HSE06+SOC run on Ca3MgO4 (Cmmm), electrons finished: (PF/τ)_max (300 K, abs(S) ≥ 100 μV/K) = 6.5 ×10¹⁰ W/(m K² s), (PF/τ)_max (600 K, abs(S) ≥ 100 μV/K) = 29 ×10¹⁰ W/(m K² s)
HSE06+SOC run on Ga2TeSe4 (I4/m, No. 87), conduction-band electrons finished: maximum PF/τ at 300 K = 15 ×10¹⁰ W/(m K² s), maximum PF/τ at 600 K = 43 ×10¹⁰ W/(m K² s), maximum PF/τ at 900 K = 65 ×10¹⁰ W/(m K² s)